When Mg2Mn(PO4)2 (space group P2_1/c) is calculated with r²SCAN+U, the magnetic moment is 0.00 μB/formula unit.
When SrVGe2O7 (space group Cmcm) is calculated with PBE+U (remark: another spin order may be lower), the total spin moment per formula unit is 1.00 μB.
When gamma′-trinickel aluminide is calculated with LDA, the total spin moment per formula unit is 0.37 μB.
When uranium diarsenide (space group Pnma) is calculated with PBEsol+SOC, the net moment per formula unit is 1.58 μB.
We ran vdW-DF2 on fluorite-type titanium hydride and found that its net magnetic moment is 0.1 μB/formula unit.
We ran r²SCAN+rVV10 on aluminium sulfide (space group P-3m1) and found that its magnetic moment is 0.00 μB per formula unit.
When Ti2VMo2Rh3C4 (space group P6_3/mmc) is calculated with r²SCAN (remark: the magnetic order is undecided), the magnetic moment per formula unit is 1.27 μB.
We ran r²SCAN+U on Li2TiV3O8 (space group R-3m) and found that its magnetic moment is 5.00 μB/formula unit.
When silver thiophosphate (space group I-42m) is calculated with r²SCAN, the M_tot per f.u. is 0.00 Bohr magnetons.
We ran r²SCAN+U on Ca2Cr2O5 (space group Ima2) and found that its total spin moment is 0.00 μB per formula unit.
When Zr2RhAu3 (space group P4/mmm) is calculated with r²SCAN, the net magnetic moment is 0.00 μB per formula unit.
When K5FeO4 (space group Pmmn) is calculated with r²SCAN (remark: another spin order may be lower), the magnetic moment is 5.0 μB per formula unit.
When Fe3CoPdNi (space group Amm2) is calculated with BLYP (remark: another spin order may be lower), the M_tot per f.u. is 10.07 Bohr magnetons.
When CaLaH5 (space group R3m) is calculated with r²SCANh, the magnetic moment per formula unit is 0.00 μB.
We ran r²SCAN+rVV10 on Ag2WSe4 (space group I-42m) and found that its net magnetic moment is 0.00 μB per formula unit.
We ran r²SCAN on Sc6MnPt5 (space group Immm) and found that its magnetic moment is 0.00 μB per formula unit.